Formula; Symmetry; Functional; Result; expt.
Ba₃PtV₄(PO₄)₈; P1, no. 1; r2SCAN+U; "elastic shear modulus 37 GPa; Young's modulus (Y) 94 GPa"; -
Sr3ScZn4; P4/mmm; DFT-r2SCAN; "elastic shear modulus 23.2 GPa; Young's modulus (Y) 57.4 GPa; Poisson ratio 0.24; density ρ 4.56 g/cm³; bulk modulus (K) 36.5 GPa; universal anisotropic index 0.35"; -
Mn₅Co₆Sb; Immm, no. 71; DFT-r2SCAN; "elastic shear modulus 113 GPa; Young's modulus (Y) 285 GPa; Poisson ratio 0.26; density ρ 8.59 g/cm³; bulk modulus (K) 196 GPa; universal anisotropic index 0.46"; -
Cs₂ReCl₆ (cesium hexachlororhenate(IV)); Fm-3m, no. 225; r2SCAN+rVV10; "elastic shear modulus 9 GPa; Young's modulus (Y) 22 GPa"; -
Y5Co2; C2/c; DFT-r2SCAN; "elastic shear modulus 19.5 GPa; Young's modulus (Y) 51.3 GPa; Poisson ratio 0.32; density ρ 5.25 g/cm³; bulk modulus (K) 46.9 GPa; universal anisotropic index 0.74"; -
C₃H₆Cl₄CuN₂O; P2₁/c, no. 14; r2SCAN+rVV10; "elastic shear modulus 6.7 GPa; Young's modulus (Y) 17.8 GPa; Poisson ratio 0.34; density ρ 2.22 g/cm³; bulk modulus (K) 17.7 GPa; universal anisotropic index 2.2"; -
C₂₀H₁₆N₄O₁₆Yb₂; P-1, no. 2; r2SCAN+rVV10; "elastic shear modulus 16.0 GPa; Young's modulus (Y) 41.2 GPa; Poisson ratio 0.29; density ρ 2.72 g/cm³; bulk modulus (K) 29.6 GPa; universal anisotropic index 1.3"; -
BaSrZrNbO6; F-43m; DFT-r2SCAN; "elastic shear modulus 92.2 GPa; Young's modulus (Y) 235 GPa; Poisson ratio 0.28; density ρ 5.99 g/cm³; bulk modulus (K) 175 GPa; universal anisotropic index 0.36"; -
orthorhombic zirconium(IV) molybdate; -; DFT-r2SCAN; "elastic shear modulus 26.2 GPa; Young's modulus (Y) 68.3 GPa; Poisson ratio 0.31; density ρ 3.42 g/cm³; bulk modulus (K) 56.3 GPa; universal anisotropic index 0.88"; "ZrMo2O8 (monoclinic, C2/c): density = 4.771 g/cm³ (powder, X-ray density, X-ray diffraction); ZrMo2O8 (α, P-31c): bulk modulus = 17 GPa"
NiInTeO6; P42nm; r2SCAN+U; "elastic shear modulus 44.2 GPa; Young's modulus (Y) 122 GPa; Poisson ratio 0.38; density ρ 6.45 g/cm³; bulk modulus (K) 163 GPa; universal anisotropic index 5.6"; -
Ti₅Ge₃; I4/mcm, no. 140; DFT-r2SCAN; "elastic shear modulus 83.1 GPa; Young's modulus (Y) 206 GPa; Poisson ratio 0.24; density ρ 5.90 g/cm³; bulk modulus (K) 132 GPa; universal anisotropic index 0.25"; -
YMnIrGe2; I-4m2; DFT-r2SCAN; "elastic shear modulus 69.5 GPa; Young's modulus (Y) 177 GPa; Poisson ratio 0.27; density ρ 9.14 g/cm³; bulk modulus (K) 131 GPa; universal anisotropic index 0.02"; -